Computed values

NiAs-type beryllium telluride by r²SCAN => tellurium 5s density of states at the Fermi energy per eV per tellurium atom 0.001, tellurium 5p density of states at the Fermi energy per eV per tellurium atom 0.13
Sr2Pd3P3 (space group Immm), (100) facet, Sr2Pd3P3 termination above Sr2Pd3P3 by r²SCAN => specific surface energy 1.1 J/m2
Ta4ZnAlC2 (space group P-6m2) by r²SCAN => absorptive part of the interband relative permittivity at 0.5 eV 43, absorptive part of the interband relative permittivity at 0.75 eV 31, absorptive part of the interband relative permittivity at 1 eV 24, absorptive part of the interband relative permittivity at 1.25 eV 30, absorptive part of the interband relative permittivity at 1.5 eV 30, absorptive part of the interband relative permittivity at 2 eV 15
SrPd (space group Cmcm) by G0W0 from r2SCAN => hot-electron lifetime at 2 eV (G0W0) 5.7 fs, electron IMFP at 2 eV (G0W0) 2.2 nm, electron IMFP at 5 eV (G0W0) 0.7 nm, G0W0 hole lifetime at 2 eV 5.9 fs, G0W0 hole inelastic mean free path at 2 eV 0.8 nm
ZrNiCu4 (space group F-43m) by r2SCAN-L (remark: doubtful: it includes the strain energy of another functional's geometry) => E_form -0.2 eV per atom
CaHfO3 (space group C2/m) by r²SCAN => volume per atom 14 Å^3/atom
CrV2MoN4 (space group P-3m1), +2% biaxial strain in the (0001) plane by r²SCAN => N(E) within ~0.2 eV of E_F 0.377 states/eV per atom, E_strained − E_unstrained 15.48 meV/atom, mean in-plane normal stress in the tension-positive convention 13.83 GPa
La2(CN2)3 (space group C2/m) by r²SCAN => E_form -0.9 eV per atom [experimental value: La2(CN2)3 (phase not stated): formation enthalpy = -0.903 eV/atom (298 K)]